{"formula": "hexagonal ordered FeIn1.5Ga1.5S6", "sg": "P6_3, No. 173", "xc": "r²SCAN", "magnetic moment [Bohr magnetons per atom]": 0.00}
{"formula": "tetragonal VSiAs", "sg": "I4/mmm, No. 139", "xc": "r²SCAN", "ΔHf [eV atom⁻¹]": -0.28}